{"formula": "ZnS", "sg": "P3m1, No. 156", "case": "temperature: 300 K", "xc": "r2SCAN meta-GGA", "frequency below which heat is carried (50%) [cm-1]": 54, "frequency below which heat is carried (90%) [cm-1]": 103}
{"formula": "Pt₄PdTe₈", "sg": "R3̄m, No. 166", "xc": "r2SCAN+rVV10", "interband ε2 (0.5 eV)": 39, "interband ε2 (0.75 eV)": 23, "interband ε2 (1 eV)": 28, "interband ε2 (1.25 eV)": 31, "interband ε2 (1.5 eV)": 30, "interband ε2 (2 eV)": 19}